Calculated properties

Q: What does r2SCAN give for Mn₃Ti₂Zr₃ [Cm]?
A: The cell volume per atom is 18.1 Å³/atom.

Task: estimate the r2SCAN result for AlGaNi₂ [Fm3̄m].
Answer: cell volume per atom 11.8 Å³/atom

Task: estimate the r2SCAN result for SnGa₉Y₂ [P4/mmm].
Answer: cell volume per atom 19.7 Å³/atom

Task: estimate the PBEsol result for Mn₂SrP₂ [P3̄m1].
Answer: cell volume per atom 17.3 Å³/atom

Q: What does r2SCAN give for ScCu₂S₃ [Cmmm]?
A: The cell volume per atom is 17.6 Å³/atom.

Q: What does PBEsol give for GaCsSe₂ [C2/c] (under 0.5 GPa)?
A: The cell volume per atom is 32.1 Å³/atom.

Q: What does r2SCAN+rVV10 give for Ni₂SrSiGe [Fmm2]?
A: The cell volume per atom is 17.0 Å³/atom.

Q: What does MACE-MPA-0 (machine-learned potential) give for Na2PdO3 [C2/m]?
A: The cell volume per atom is 11.7 Å³/atom.